Computed values

## monoclinic AgBaMoP3 (P21/m)
r²SCAN results
formation enthalpy: -0.40 eV/atom

## orthorhombic O4PTl (Cmcm), tin incorporated on the thallium sublattice, 1 out of 6
r²SCAN results
calculated maximum bandgap in the neighbourhood of the Fermi energy: 1.309 eV
calculated E_gap (HOMO-LUMO): 0.000 eV

## SrScGa2 (P4/mmm)
r²SCAN results
shortest Ga–Ga distance: 2.78 Å
Sc–Ga nearest-neighbor distance: 2.91 Å
Sr–Ga nearest-neighbor distance: 3.36 Å

## tetragonal AsOYZn (P4/nmm), temperature: 300 K
r²SCAN results
cubic anharmonicity of the forces at classical thermal amplitudes as a percentage of the harmonic term: 18
percentage of the inverse lifetime of heat-carrying phonons due to four-phonon collisions: 8
100 × κC/(κP + κC): 3

## triclinic ordered Hf0.75Zr0.25O2 (P1), zirconium vacancy defect
r2SCAN with HSE06 band edges results
no. of unpaired electrons for defect charge -4: 0.00

## monoclinic Ca3F3P (P21/m)
r²SCAN results
min. optical phonon freq. at Γ (imag. as negative): -103.4 1/cm

## ZnCr5Se8 (F-43m), at 600 K
r²SCAN results
median MFP of heat-carrying phonons: 32 nm
κ-weighted median phonon speed: 2.4 km/s
τ_median of heat-conducting phonons: 10 ps

## Mg2ZrZn4 (Immm)
r²SCAN results
calculated Eg: 0.00 eV

## CaLa5Si12ON21 (P1), site: La1
PBEsol, at the ground state's structure results
predicted Ce³⁺ 5d level position below the host CBM: 0.85 eV

## VxRh1−xO2 (x = 0.75) (Pmma), chemically disordered alloy
r2SCAN+U results
remark: The cell didn't keep the structure that is given, since the atoms of one kind of site moved 0.17 Å together, so its values are those of a distorted form
site-averaged size of the atomic-sphere spin moment on rhodium: 0.25 μ_B
site-averaged size of the atomic-sphere spin moment on vanadium: 0.71 μ_B

## Ca2Mn(AsO4)2·2H2O (P21/c)
r2SCAN+U shifted to the HSE06 gap results
principal refractive index at 589 nm (axis inclined 3° to c): 1.73
index of refraction for b-polarized light (589 nm): 1.73
n (λ = 589 nm, E nearly ⊥ bc): 1.75
experiment: refractive index 1.711 (brandtite, at 589 nm)

## triclinic CoO14S2Te2Y2 (P-1), temperature: 300 K
r2SCAN+U results
wavenumber below which vibrational modes carry 50% of the heat current: 42 1/cm

## monoclinic ordered SnSe0.5S0.5 (P21/m)
r2SCAN+rVV10 results
hole eff. mass (b direction): 0.21 m0
effective hole mass along a direction tilted 12° from the normal to the b–c plane: 0.38 m0
mh* (12° from c): 2.1 m0

## orthorhombic PdS2 (Pbca), holes
HSE06 + spin-orbit coupling results
300 K Seebeck coefficient when doped to 1e+18 carriers per cubic centimeter: 497 μV K⁻¹
300 K Seebeck coefficient when doped to 1e+19 carriers per cubic centimeter: 301 μV K⁻¹
300 K Seebeck coefficient when doped to 1e+20 carriers per cubic centimeter: 124 μV K⁻¹
300 K Seebeck coefficient when doped to 1e+21 carriers per cubic centimeter: 28 μV K⁻¹

## rocksalt LuSe
r²SCAN results
free-carrier plasma frequency: 6.89 eV
root-mean-square Fermi velocity: 9.24 ×10⁵ m/s
bulk resistivity × electron mean free path: 10.1 ×10⁻¹⁶ Ω m²

## cubic GeLa12Si6 (Im-3)
r²SCAN results
electric field gradient Vzz at La: 10.8 ×10²¹ V/m²
EFG asymmetry (La): 0.28
magnitude of e²qQ/h at the La site: 53.8 MHz
highest zero-field quadrupole resonance frequency of the La nuclei: 11.4 MHz
electric field gradient Vzz at Ge: 0.00 ×10²¹ V/m²
electric field gradient Vzz at Si: -1.71 ×10²¹ V/m²

## monoclinic AgI4NaTl2 (P2/m)
r2SCAN + spin-orbit coupling results
electronic band gap at the r2SCAN+SOC level: 2.20 eV

## tetragonal Al2CrCuIr2Zr2 (P-4m2)
r²SCAN results
local magnetic moment on Zr: -0.08 μ_B
local magnetic moment on Cr: 3.18 μ_B
local magnetic moment on Cu: -0.04 μ_B
local magnetic moment on Al: -0.04 μ_B

## ZrMo2O8 (Pmn21), Mo 3d5/2 core level
HSE results
binding energy relative to the valence band maximum: 228.20 eV

## trigonal ordered ZnSe0.125Te0.875 (P3m1), -3% biaxial strain parallel to (10-10)
AM05 results
calculated smallest direct gap: 0.638 eV

## Ba3Si2P4 (C2/c)
r2SCAN+rVV10 results
average electron effective mass: 0.39 m0

## Pd4Cu3In2 (C2/m)
r²SCAN results
bare Drude plasma energy: 6.74 eV
smallest principal value of unscreened ħω_p: 5.63 eV
LSPR quality factor −ε′/ε″ (λ = 633 nm): 0.80
solar-weighted absorptance of an optically thick sample: 30 %
visible light transmittance of a 10 nm film: 35 %
hyperbolic bandwidth: 0.00 eV

## cubic AlCoLiNb (F-43m)
r²SCAN results
modulus of rigidity (G): 102 GPa
Young's modulus: 251 GPa
Poisson's coefficient ν: 0.23
theoretical density: 5.95 g/cm³
modulus of hydrostatic compression: 155 GPa
universal elastic anisotropy index: 0.12

## tetragonal Co2Si2Th (I4/mmm)
r2SCAN + spin-orbit coupling results
net spin magnetization: 0.21 T